orthorhombic Co₅Fe₆Mn (Cmmm, orthorhombic), Zr in dilute solid solution by r2SCAN meta-GGA -> heat of solution of Zr 0.66 eV, heat of solution of Zr at saturation 1.21 eV, change of volume by one atom of Zr 9.3 Å³